Simulation summary

Fe(BF4)3 [P63/m] by r2SCAN+U+rVV10 → convex hull distance ΔE_hull 51 meV/atom, mass per unit volume 2.96 g/cm^3
La8Pd5Au [I-4] by DFT (r2SCAN) → mean Bader charge on lanthanum atoms 1.28 e, mean Bader charge on palladium atoms -1.70 e, mean Bader charge on gold atoms -1.73 e